* LuHgPb (P6_3/mmc): PBEsol+U density of states within about 0.2 eV of the Fermi energy 0.343 states/eV per atom
* TeSe2 (R-3m), electron carriers: r2SCAN + spin-orbit coupling (remark: The undoped crystal's own electrons and holes change the coefficient by 10 μV/K or more up to 10¹⁸ per cm³ at 300 K, up to 10¹⁹ at 600 K and up to 10¹⁹ at 900 K, and the second set's often at heavier doping and lower temperature too. Those values hang on the gap, and on giving electrons and holes the same relaxation time. r2SCAN usually makes a gap too narrow. HSE06 gives these bands a gap of 0.25 eV) absolute Seebeck coefficient S(T = 900 K) at doping level N = 1e+18 cm⁻³ -6 uV/K, absolute Seebeck coefficient S(T = 900 K) at doping level N = 1e+19 cm⁻³ -42 uV/K, absolute Seebeck coefficient S(T = 900 K) at doping level N = 1e+20 cm⁻³ -140 uV/K
* Zr2MnB2 (P4/mbm): r2SCAN meta-GGA modulus of rigidity 92 GPa
* SrNi2TeO6 (R3): r2SCAN+U E above hull 67 meV per atom, ρ_calc 5.94 g/cc, ΔHf (incl. SOC) -1.677 eV/atom